Computed values

r²SCAN run on SrAg2S2 (space group I4_1/amd) finished: electron density of states mass = 0.54 m_e, effective density of conduction states at 300 K = 1e+19 per cm³, distance to the next conduction band = 0.00 eV, hole mass = 0.93 m_e, hole density of states mass = 2.3 m_e, effective density of valence states at 300 K = 8.8e+19 per cm³
optPBE-vdW run on PdAuAgSn (space group I-4m2) finished: formation energy = -0.18 eV per atom
r²SCAN run on Sc3CoNi2 (space group P4/mmm) finished: log moment slope with log volume = 2.06, hydrostatic bulk modulus = 110 GPa
r²SCAN run on Hf3MnCo8 (space group R3m) finished: plasma frequency = 2.86 eV, rms Fermi velocity = 2.17 ×10⁵ m/s, resistivity times mean free path = 15.7 ×10⁻¹⁶ Ω m², lowest plasma frequency = 2.71 eV, highest plasma frequency = 2.94 eV, resistivity times mean free path along best axis = 15.1 ×10⁻¹⁶ Ω m²
r²SCAN run on Zr2TiCo3 (space group Imma) finished: formation energy = -0.32 eV per atom
r²SCAN run on Be2Sn2As3P (space group C2), (001) surface, ending in As over Sn, from the bulk band edges finished: surface electron affinity = 3.79 eV
r²SCAN run on TiNbGe2Si2 (space group C2), -2.4% uniaxial strain along [010] finished: volume = 14.9 Å³ per atom
r²SCAN run on ordered CdSn0.5Ge0.5P2 (space group I-4), neutral Sn vacancy, Sn-rich (remark: ends as P on Sn's site beside a vacancy of P) finished: formation energy = 2.04 eV